SrRu2Ga2B [P4/mmm] | r2SCAN | ΔE_hull 0.0 meV/atom | energy of cohesion 4.89 eV per atom | electronic density of states at the Fermi level N(EF) 0.36 per eV per atom | bare linear specific-heat coefficient γb 5.10 mJ/(mol K²) | ρ_calc 7.29 g/cm3
HfZrRu2 [Fm-3m] | r2SCAN | ΔE_hull 1 meV/atom | energy of cohesion 6.95 eV per atom | electronic density of states at the Fermi level N(EF) 0.19 per eV per atom | bare linear specific-heat coefficient γb 1.80 mJ/(mol K²) | ρ_calc 11.47 g/cm3 | formation energy per atom including spin-orbit coupling -0.795 eV per atom
SrCaCuGeSi2 [Fmmm] | r2SCAN | ΔE_hull 14 meV/atom | energy of cohesion 4.07 eV per atom | electronic density of states at the Fermi level N(EF) 0.13 per eV per atom | bare linear specific-heat coefficient γb 1.80 mJ/(mol K²) | ρ_calc 4.05 g/cm3
CoSbTe [Pmn21] | r2SCAN | ΔE_hull 0.0 meV/atom | energy of cohesion 3.36 eV per atom | electronic density of states at the Fermi level N(EF) 0.22 per eV per atom | bare linear specific-heat coefficient γb 1.59 mJ/(mol K²) | ρ_calc 8.16 g/cm3 | formation energy per atom including spin-orbit coupling -0.173 eV per atom [experiment: CoSbTe (marcasite type, Pnnm): density = 8.11 g/cm³ (298 K, X-ray density)]
NiAl2Si2 [Immm] | r2SCAN | ΔE_hull 98 meV/atom | energy of cohesion 4.46 eV per atom | electronic density of states at the Fermi level N(EF) 0.23 per eV per atom | bare linear specific-heat coefficient γb 2.65 mJ/(mol K²) | ρ_calc 3.64 g/cm3
Pd5Au2Bi [I4/mmm] | r2SCAN | ΔE_hull 0.0 meV/atom | energy of cohesion 3.89 eV per atom | electronic density of states at the Fermi level N(EF) 0.51 per eV per atom | bare linear specific-heat coefficient γb 9.60 mJ/(mol K²) | ρ_calc 14.16 g/cm3 | formation energy per atom including spin-orbit coupling -0.164 eV per atom
Ba4Pd3Cu [Pmm2] | r2SCAN | ΔE_hull 19 meV/atom | energy of cohesion 3.49 eV per atom | electronic density of states at the Fermi level N(EF) 0.44 per eV per atom | bare linear specific-heat coefficient γb 8.40 mJ/(mol K²) | ρ_calc 6.21 g/cm3
VFeRh4Zn2 [P4/mmm] | r2SCAN | ΔE_hull 0.0 meV/atom | energy of cohesion 4.72 eV per atom | electronic density of states at the Fermi level N(EF) 0.21 per eV per atom | bare linear specific-heat coefficient γb 4.00 mJ/(mol K²) | ρ_calc 10.13 g/cm3
FeCo5Ga6 [Immm] | r2SCAN | ΔE_hull 73 meV/atom | energy of cohesion 3.92 eV per atom | electronic density of states at the Fermi level N(EF) 0.30 per eV per atom | bare linear specific-heat coefficient γb 8.6 mJ/(mol K²) | ρ_calc 9.05 g/cm3
Ba4GeP [P4/mmm] | r2SCAN | ΔE_hull 7 meV/atom | energy of cohesion 3.40 eV per atom | electronic density of states at the Fermi level N(EF) 0.21 per eV per atom | bare linear specific-heat coefficient γb 3.06 mJ/(mol K²) | ρ_calc 4.48 g/cm3
Ni4IrSn [C2/m] | r2SCAN | ΔE_hull 71 meV/atom | energy of cohesion 4.86 eV per atom | electronic density of states at the Fermi level N(EF) 0.75 per eV per atom | bare linear specific-heat coefficient γb 10.56 mJ/(mol K²) | ρ_calc 12.03 g/cm3 | formation energy per atom including spin-orbit coupling -0.031 eV per atom
LiEu3(SO4)4 [Pm] | r2SCAN | ΔE_hull 0.0 meV/atom | energy of cohesion 4.99 eV per atom | electronic density of states at the Fermi level N(EF) 0.63 per eV per atom | bare linear specific-heat coefficient γb 35.8 mJ/(mol K²) | ρ_calc 4.75 g/cm3